triclinic C24H28N2O6 (P-1, No. 2) / r2SCAN+rVV10 / bulk modulus B0 13 GPa
monoclinic Mg5ZnSSe2Te3 (Pm, No. 6) / PBEsol0 (remark: doubtful: it includes the strain energy of another functional's geometry) / excess enthalpy over a mechanical mixture of Pm Zn6SSe2Te3 and Pm Mg6SSe2Te3 17.59 meV per atom
BaHCl (P4/nmm) / DFT (r2SCAN) (remark: without LO-TO splitting) / top zone-centre optical mode 895 cm^-1
monoclinic ordered Bi2Te1.5Se1.5 (Cm, No. 8) / r2SCAN+rVV10 and r2SCAN / largest longitudinal piezoelectric stress constant 0.20 C/m2 / max. longitudinal piezo coefficient d 7.0 pC/N / largest shear piezoelectric modulus d 12.1 pC/N / absolute value of the hydrostatic piezoelectric modulus dh 5.7 pC/N / maximum longitudinal piezoelectric voltage coefficient 43.1 mV m/N / maximum k_t² 0.8 %